Simulation summary

| Formula | Symmetry | lab value | Method | Remark | Result |
|---|---|---|---|---|---|
| anhydrite-type NaClO4 | - | cohesive energy 2.818 eV per atom, density 2.499 g/cm³ | r²SCAN | - | energy above hull 66 meV/atom; cohesive energy 2.94 eV/atom; density 2.57 g/cm³ |
| GeAsP | P21, monoclinic | - | r2SCAN+rVV10 | - | energy above hull 23 meV/atom; cohesive energy 3.57 eV/atom; density 4.40 g/cm³ |
| Co3OF5 | P-1, triclinic | - | r2SCAN+U | - | energy above hull 43 meV/atom; density 4.72 g/cm³ |
| MgAl6O10 | Cm, monoclinic | - | r²SCAN | - | energy above hull 49 meV/atom; cohesive energy 6.28 eV/atom; density 3.62 g/cm³ |
| KRaAmWO6 | F-43m, cubic | - | r²SCAN | - | energy above hull 19 meV/atom; cohesive energy 5.72 eV/atom; density 8.48 g/cm³; formation energy with spin-orbit coupling -2.774 eV/atom |
| Cu3PSe4 | I-42m, tetragonal | - | r²SCAN | - | energy above hull 0.0 meV/atom; cohesive energy 3.35 eV/atom; density 5.46 g/cm³ |
| Ce2Zr2O7 pyrochlore | - | density 6.18 g/cm³ (pyrochlore) | r2SCAN+U | - | energy above hull 0.0 meV/atom; density 6.14 g/cm³ |
| C6H4N2S2 | P21/c, monoclinic | - | r2SCAN+rVV10 | - | energy above hull 270 meV/atom; cohesive energy 4.99 eV/atom; density 1.68 g/cm³ |
| K2LaBr5 | Pnma | K2LaBr5 (Pnma): density 3.9 g/cm³ (single crystal, Ce-doped) | r2SCAN+rVV10 | - | energy above hull 0.0 meV/atom; cohesive energy 3.86 eV/atom; density 4.02 g/cm³ |
| C4H4Li2O6 | C2221, orthorhombic | - | r2SCAN+rVV10 | - | energy above hull 134 meV/atom; cohesive energy 4.95 eV/atom; density 1.81 g/cm³ |
| K10O3Br4 | I4/mmm, tetragonal | - | r2SCAN+rVV10 | - | energy above hull 1 meV/atom; cohesive energy 2.97 eV/atom; density 2.60 g/cm³ |
| K3Er3NpS8 | R-3m, rhombohedral | - | r2SCAN+rVV10 | 4f levels left out | energy above hull 11 meV/atom; density 4.62 g/cm³; net moment without 4f moments 0.00 μB per formula unit |
| Ce2HfGeN5 | Cmc21, orthorhombic | - | r²SCAN | - | energy above hull 12 meV/atom; cohesive energy 6.03 eV/atom; density 8.50 g/cm³ |
| CsBeBr3 | C2/m, monoclinic | - | r2SCAN+rVV10 | - | energy above hull 0.0 meV/atom; cohesive energy 3.40 eV/atom; density 3.99 g/cm³ |
| CuPdCl4 | C2/m | - | r2SCAN+U+rVV10 | - | energy above hull 54 meV/atom; density 3.59 g/cm³ |
| NaBa3NpO6 | R-3c, rhombohedral | - | r2SCAN+U | - | energy above hull 0.0 meV/atom; density 6.50 g/cm³ |
| Rb3KZn2Sn2 | Pm, monoclinic | - | r²SCAN | - | energy above hull 2 meV/atom; cohesive energy 1.81 eV/atom; density 3.57 g/cm³; formation energy with spin-orbit coupling -0.237 eV/atom |
| Cs3MnF7 | P4/mbm, tetragonal | - | r2SCAN+U | - | energy above hull 0.0 meV/atom; density 4.49 g/cm³ |
| LiSr2GeH | P21/m, monoclinic | - | r²SCAN | - | energy above hull 38 meV/atom; cohesive energy 2.83 eV/atom; density 3.55 g/cm³ |
| Cr2Pu5S12 | C2/m, monoclinic | - | r²SCAN | - | energy above hull 6 meV/atom; cohesive energy 4.80 eV/atom; density 6.61 g/cm³; formation energy with spin-orbit coupling -1.714 eV/atom |
| AlRhNpO6 | P42nm, tetragonal | - | r²SCAN | - | energy above hull 34 meV/atom; cohesive energy 5.87 eV/atom; density 7.70 g/cm³; formation energy with spin-orbit coupling -2.527 eV/atom |
| ordered Cd0.75Zn0.25O | Cmmm, orthorhombic | - | r²SCAN | - | energy above hull 71 meV/atom; cohesive energy 3.29 eV/atom; density 7.90 g/cm³ |
| Cs3Tl3CdBr8 | R-3m | - | r2SCAN+rVV10 | - | energy above hull 68 meV/atom; cohesive energy 2.87 eV/atom; density 4.65 g/cm³; formation energy with spin-orbit coupling -1.326 eV/atom |
| Cd3NpO6 | R-3, rhombohedral | - | r2SCAN+U | - | energy above hull 3 meV/atom; density 7.74 g/cm³ |
| BaYAgTe3 | C2/m, monoclinic | - | r2SCAN+rVV10 | - | energy above hull 62 meV/atom; cohesive energy 4.31 eV/atom; density 6.00 g/cm³; formation energy with spin-orbit coupling -1.423 eV/atom |
| SrIrIO6 | P312 | - | r²SCAN | - | energy above hull 65 meV/atom; cohesive energy 4.25 eV/atom; density 6.49 g/cm³; formation energy with spin-orbit coupling -1.225 eV/atom |
| CuInI2Br2 | P1, triclinic | - | r2SCAN+rVV10 | - | energy above hull 43 meV/atom; cohesive energy 2.71 eV/atom; density 4.87 g/cm³; formation energy with spin-orbit coupling -0.598 eV/atom |
| Fr4Pb3Cl10 | I4/mmm, tetragonal | - | r2SCAN+rVV10 | - | energy above hull 8 meV/atom; density 4.92 g/cm³; formation energy with spin-orbit coupling -1.799 eV/atom |
| InGaAl2S6 | C2/c | - | r²SCAN | - | energy above hull 101 meV/atom; cohesive energy 3.94 eV/atom; density 3.08 g/cm³ |
| C12H15Cl2CoN4O | P-1, triclinic | - | r2SCAN+rVV10 | - | energy above hull 171 meV/atom; cohesive energy 4.73 eV/atom; density 1.72 g/cm³ |
| Cs6Mn3Cl14 | P3, trigonal | - | r2SCAN+U+rVV10 | - | energy above hull 73 meV/atom; density 3.01 g/cm³ |
| Ba2CaH6 | P-3m1 | - | r²SCAN | - | energy above hull 46 meV/atom; cohesive energy 2.84 eV/atom; density 3.66 g/cm³ |